1. orthorhombic MgZn$_{2}$S$_{3}$ in Cmc2$_{1}$, ion: Mn2+, site: Zn: r2SCAN+U, scaled to measurement E$_{em}$(Mn²⁺) from r²SCAN+U 2.26 eV